First-principles data

| Formula | Space group | Case | Functional | Remark | Result |
|---|---|---|---|---|---|
| AlGa6Ag2 | P-6m2 | - | DFT-r2SCAN | - | unscreened plasma energy of free electrons 9.38 eV; least unscreened plasma energy over polarisations 9.10 eV; lowest plasmon 13.21 eV; plasmonic quality −ε1/ε2 at 633 nm 2.6; sunlight absorbed by an opaque piece 8 %; daylight through a 10 nm film 10 % |
| Ga4RuY | Pmma | - | DFT-r2SCAN | - | resistivity times mean free path along worst axis 25.9 ×10⁻¹⁶ Ω m² |
| Pt4SnSe10 | P-3m1 | neutral interstitial platinum, supercell size: 45 atoms | rVV10 | doubtful: the cells may differ in a second way, such as a distortion that only some of them made, so their differences needn't come from the stated change | density of states within about 0.4 eV of the Fermi level 0.328 states/eV per atom |
| Fd-3m Ca2Nb2O7(110) on R3c BiAlO3(11-20) | - | - | r2SCAN+rVV10 with HSE06 band edges | - | valence offset (film less substrate) 1.11 eV; conduction offset (film less substrate) 0.355 eV |